{"formula": "tetragonal Cu2InAlTe4", "sg": "I-4", "xc": "the study of doping limits (r2SCAN+rVV10, against HSE06's band edges)", "E_pin(p-type) − E_VBM [eV]": -0.28, "n-type doping limit below the CBM [eV]": 0.82}
{"formula": "orthorhombic Zn2AlO2N", "sg": "Pca21", "xc": "the study of doping limits (r2SCAN, against HSE06's band edges)", "E_pin(p-type) − E_VBM [eV]": 2.00, "n-type doping limit below the CBM [eV]": 0.29, "doping limit (lesser of n-type and p-type) [eV]": 0.29}
{"formula": "monoclinic Ag2SiO3", "sg": "C2/c", "xc": "the study of doping limits (r2SCAN, against HSE06's band edges)", "E_pin(p-type) − E_VBM [eV]": 1.01, "n-type doping limit below the CBM [eV]": 0.48}